Computed values

- NiNb2O6 (space group C2/m): HSE06 volume of the unit cell (18 atoms) 218.1 Å³, volume per atom 12.12 Å³
- Hg3CdSe2Te2 (space group R3m): optPBE-vdW cell volume (hexagonal axes) 817.1 Å³, number of atoms in the cell 24
- intermetallic Mn3NiAl4 (space group Fmmm): r2SCAN cell volume 849.0 Å³, number of atoms in the cell 64
- Sr4GeSeI2 (space group P2/m): AM05 unit-cell volume 288.3 Å³, number of atoms in the cell 8, volume per atom 36.04 Å³
- LiAlO2 (space group P41212): SevenNet-0 (machine-learned potential) cell volume 173.3 Å³, number of atoms in the cell 16
- intermetallic Li2WPd9 (space group P4/mmm): HISS volume of the unit cell (12 atoms) 176.0 Å³, volume per atom 14.67 Å³
- 1T-SnSSe: PET-OMAD-S+D3(BJ) (machine-learned potential) volume of the unit cell (3 atoms) 66.80 Å³
- CdHg3TeSe3 (space group Cm): r2SCAN conventional cell volume (16 atoms) 493.0 Å³
- As2OS2 (space group Cmc21): r²SCAN+D3(BJ) conventional cell volume (20 atoms) 404.1 Å³, volume per atom 20.20 Å³
- LaOsSi (lanthanum osmium silicide) (space group P4/nmm): r2SCAN cell volume (6 atoms) 130.3 Å³
- InAlAsSb (space group Pmc21): r2SCAN unit cell volume (8 atoms) 229.3 Å³
- RhNiCu (space group I4mm): PET-OMat-S (machine-learned potential) unit-cell volume 74.25 Å³, number of atoms in the cell 6
- RbK3Zn2H8 (rubidium potassium zinc hydride) (space group P-3m1): r2SCAN unit cell volume 263.1 Å³, number of atoms in the cell 14, volume per atom 18.79 Å³
- Pb3SeO6 (space group P21/m): LDA unit cell volume (20 atoms) 323.7 Å³, volume per atom 16.19 Å³
- LuGaO3 (lutetium gallium oxide) (space group R3c): PBE unit-cell volume (hexagonal axes) 353.8 Å³, number of atoms in the cell 30
- Pb4CdSeTe4 (space group I4/mmm): WC cell volume V 634.8 Å³, number of formula units Z 2
- Pb3Si4Ge (space group Pm): PET-MAD-S 1.6 (machine-learned potential) unit cell volume 220.1 Å³, number of atoms in the cell 8
- MgAgSeSO6 (space group Cm): rMS-RPBEl unit cell volume 305.9 Å³, number of formula units Z 2, volume per atom 15.29 Å³
- Zn2Mo3O8 (space group P63mc): rVV10 volume of the unit cell (26 atoms) 297.7 Å³
- In3Ga3N2As4 (space group P3m1): PBEsol cell volume V 251.0 Å³, number of formula units Z 1
- Cs3BeIBr4 (space group I4/mcm): r²SCAN+rVV10 unit cell volume 1385 Å³, number of formula units Z 4
- Ag2AlSn3Ge3 (silver aluminum tin germanide) (space group Pmma): r2SCAN unit cell volume (72 atoms) 1783 Å³
- EuCl9 (europium chloride) (space group R-3): r²SCAN+rVV10 unit cell volume (hexagonal axes, Z = 3) 852.6 Å³, volume per atom 28.42 Å³
- Ni6SbTe2 (space group I4mm): PET-MAD-S 1.6 (machine-learned potential) unit cell volume 273.2 Å³, number of atoms in the cell 18
- ZrMnSb (zirconium manganese antimonide) (space group F-43m): PBE unit-cell volume 246.2 Å³, number of atoms in the cell 12
- intermetallic NbCo3 (space group P63mc): revTPSS unit cell volume (24 atoms) 286.8 Å³
- intermetallic TiMn2 (space group P63/mmc): PBEsol unit cell volume (12 atoms) 146.8 Å³
- intermetallic Fe12GaSn (space group P2/m): PBEsol unit cell volume (Z = 1) 166.0 Å³, volume per atom 11.86 Å³
- Ti2In (space group Cmcm): PET-OMat-S (machine-learned potential) unit cell volume 223.4 Å³, number of formula units Z 4
- Cs2CrF4 (cesium chromium fluoride) (space group I4/mmm): HSE06 (remark: not the ground state) volume of the unit cell (14 atoms) 283.7 Å³
- NaAg2AlF6 (space group Fm-3m): PET-MAD-S 1.6 (machine-learned potential) unit-cell volume 490.9 Å³, number of formula units Z 4
- intermetallic Zr4InGa (space group C2/m): HSE06 unit cell volume 257.4 Å³, number of formula units Z 2